GGA-PBEsol predicts that V₆C₃O (R3) has a cell volume (hexagonal axes, Z = 3) of 298.1 Å³.

r2SCAN+rVV10 gives Tl₂Mn₂NpSe₄ (C2/m) a unit cell volume (18 atoms) of 471.8 Å³.